Simulation summary

Within GGA-PBE, zirconium(IV) oxide (ZrO2) (space group Pca2_1, no. 29) is found to have a volume of the unit cell (12 atoms) of 139.2 Å³.